DFT results

When praseodymium(III) hydride [Pmmn] is calculated with DFT-r2SCAN, the volume of the conventional unit cell (Z = 2) is 84.64 Å³.
We ran DFT-HSE06 on Al5O7(OH) [P63mc] and found that its volume of the conventional unit cell (28 atoms) is 235.2 Å³.